Calculated properties

Within r2SCAN, hexagonal Yb$_{3}$Si$_{5}$ [P$\bar{6}$2m] is found to have an average Bader volume per Yb atom of 15.8 Å^3 and an average Bader volume per Si atom of 22.1 Å^3.
Within PBEsol, monoclinic ScYO$_{4}$ [Cm] is found to have a compression modulus of 170 GPa.
Within WC, NbRh2Fe [P4/mmm] is found to have a density of states within about 0.2 eV of the Fermi energy of 0.957 states/eV per atom, a mean carrier speed at the Fermi energy of 2.878 10⁵ m/s, a near-E$_{F}$ spin polarization of -60.53 % and a largest on-site spin moment of 2.786 μ_B.
Within r2SCAN+rVV10, triclinic Ge$_{8}$Se$_{7}$S [P$\bar{1}$] (300 K) is found to have a median velocity of phonons carrying heat along the best-conducting direction of 1.5 km/s and a median lifetime of heat-carrying phonons along the direction of highest thermal conductivity of 18 ps.
Fr2NaAmF6 [Fm-3m] was studied in HSE06, where its calculated band-gap energy equals 3.64 eV.
K₂TiSi₃O₉ [R3, #146] was studied in r2SCAN, where its enthalpy of formation equals -2.96 eV per atom. In experiments on K2TiSi3O9 (wadeite, P63/m), the formation enthalpy is -4395.1 kJ/mol, or -3.0368 eV/atom (298 K, drop-solution calorimetry).
Within r2SCAN+D3(BJ), an atomically thin sheet of triclinic CuC$_{4}$NH$_{3}$I [P$\bar{1}$] (N = 2 layers) is found to have a cleaving energy of 0.26 J/m².
Within r2SCAN+rVV10, LiLa(CO3)2 [C2/c] is found to have a max. AOFM for longitudinal acoustic waves of 1.66 10⁻¹⁵ s³/kg, a max. Brillouin FOM (n⁷p²/ρv) of 94.2 10⁻⁹ m² s/kg, a pressure dependence of the mean index of refraction d⟨n⟩/dP of 3.04 10⁻³ per GPa and a highest photoelastic stress coefficient of 8.60 per TPa.
Within r2SCAN-L, rhombohedral CrMnF$_{6}$ [R$\bar{3}$] is found to have a calculated band-gap energy of 0.00 eV.
Within r2SCAN+rVV10, the 119Sn Mössbauer effect in monoclinic Sn$_{6}$AsTe$_{3}$S$_{2}$ [C2/m] is found to have an average isomer shift relative to CaSnO$_{3}$ or SnO$_{2}$ of 3.37 mm/s.
Within r2SCAN, monoclinic Ag$_{2}$Ca$_{8}$Sr [C2/m] is found to have an average net Bader charge per Sr atom of 0.74 e, an average net Bader charge per Ca atom of 0.61 e and an average net Bader charge per Ag atom of -2.80 e.
orthorhombic K$_{2}$S$_{3}$ [Cmc2$_{1}$] was studied in r2SCAN+rVV10, where its calculated density equals 2.20 g cm⁻³, its energy relative to competing phases equals -34 meV atom⁻¹ and its cohesive energy E$_{c}$ equals 3.18 eV per atom. Measurements on it find a density of 2.146 g/cm³ (X-ray density).
alpha-Zn$_{3}$P$_{2}$O$_{8}$ was studied in r2SCAN, where its static dielectric constant ε$_{0}$ equals 6.4.
Within r2SCAN, FeCo5Ga4 [P4/mmm] is found to have an interband contribution to ε$_{2}$ at 3 eV of 12 and an interband contribution to ε$_{2}$ at 5 eV of 9.0.
Within r2SCAN, tetragonal ZnPdZr$_{4}$ [I422] is found to have a Pd quadrupolar coupling constant C$_{Q}$ (absolute value) of 21.6 MHz, a max. NQR freq. (Pd) of 6.48 MHz, a Zn-site V$_{zz}$ of 3.17 ×10²¹ V/m², an asymmetry parameter η of the Zn EFG tensor of 0.00, a Zn quadrupolar coupling constant C$_{Q}$ (absolute value) of 9.35 MHz and a max. NQR freq. (Zn) of 2.81 MHz.
monoclinic La$_{6}$Sb$_{3}$AsS$_{2}$ [C2/m] was studied in r2SCAN+rVV10, where its bulk resistivity times mean free path along the axis where the product is largest equals 29.2 ×10⁻¹⁶ Ω m².